Within r2SCAN shifted to the HSE06 gap, YCuMgSe3 in Cmcm is found to have a refractive index at 589 nm (along a) of 3.07, a refractive index at 589 nm (along b) of 3.14 and a refractive index at 589 nm (along c) of 2.99.

LiZn4P3 in R-3m was studied in r2SCAN shifted to the HSE06 gap, where its refractive index at 589 nm (across c) equals 3.77 and its refractive index at 589 nm (along c) equals 3.78.

orthorhombic BaLaCrTiO6 in Pmma was studied in r2SCAN+U shifted to the HSE06 gap, where its refractive index at 589 nm (along a) equals 2.36, its refractive index at 589 nm (along b) equals 2.34 and its refractive index at 589 nm (along c) equals 2.38.

Within r2SCAN+rVV10 shifted to the HSE06 gap, rhombohedral Y2SiCl2 in R-3m is found to have a refractive index at 589 nm (across c) of 1.30 and a refractive index at 589 nm (along c) of 3.13.

rhombohedral Mg2ScUO6 in R3 was studied in r2SCAN+U shifted to the HSE06 gap, where its refractive index at 589 nm (across c) equals 2.01 and its refractive index at 589 nm (along c) equals 2.00.

tetragonal Tl2MnF4 in I4/mmm was studied in r2SCAN+U shifted to the HSE06 gap, where its refractive index at 589 nm (across c) equals 1.87 and its refractive index at 589 nm (along c) equals 1.89.

Within r2SCAN shifted to the HSE06 gap, triclinic Cu5O4(AsO4)2 in P-1 is found to have a refractive index at 589 nm (at 36° from a) of 3.00, a refractive index at 589 nm (at 63° from b) of 3.51 and a refractive index at 589 nm (at 27° from b) of 4.25.

Within r2SCAN shifted to the HSE06 gap, tetragonal Li2SrZrO4 in I-42m is found to have a refractive index at 589 nm (across c) of 1.86 and a refractive index at 589 nm (along c) of 1.89.